Simulation summary

BaPt [P63/mmc] by r²SCAN => volume of the conventional unit cell (Z = 2) 122.0 Å³, volume per atom 30.49 Å³
MgTl2SiS4 [I-42m] by LDA => unit-cell volume (Z = 2) 353.7 Å³
Ga2AlN2Sb [Cm] by PET-OMat-S (machine-learned potential) => unit cell volume 189.4 Å³, number of formula units Z 2, volume per atom 15.79 Å³
Sn2Ir [Fm-3m] by PBE+D3 => conventional cell volume (Z = 4) 258.0 Å³, volume per atom 21.50 Å³
half-Heusler VRuSb [F-43m] by r2SCAN+SOC => unit cell volume 216.8 Å³, number of atoms in the cell 12
Ti5Ge3 [P63/mcm] by PBE => unit cell volume 259.8 Å³, number of atoms in the cell 16
Zn3Hg2Te5 [C2] by r2SCAN+rVV10 => unit-cell volume 1221 Å³, number of formula units Z 4
CaLiP [P63/mmc] by LAK => volume of the unit cell 115.7 Å³, number of atoms in the cell 6
Al4Ni2CoIr [Fmmm] by PBEsol => conventional cell volume (64 atoms) 776.9 Å³
In2SbBi [I-42d] by PBEsol => unit-cell volume (16 atoms) 579.7 Å³
Sr2LiNSe [P4/mmm] by LDA => unit cell volume (5 atoms) 102.5 Å³, volume per atom 20.50 Å³
Ag3Co2Hf3 [P-62m] by PBEsol => unit cell volume 132.0 Å³, number of atoms in the cell 8
InAg2SbO6 [P1] by r2SCAN+rVV10 => conventional cell volume (Z = 1) 131.7 Å³, volume per atom 13.17 Å³
Fe2AsS3 [Pm] by r²SCAN => unit-cell volume (Z = 1) 85.32 Å³, volume per atom 14.22 Å³
BiP [C2/m] by PBEsol => volume of the unit cell (Z = 4) 224.0 Å³
HgRb2O2 [I4/mmm] by r²SCAN => conventional cell volume 243.6 Å³, number of atoms in the cell 10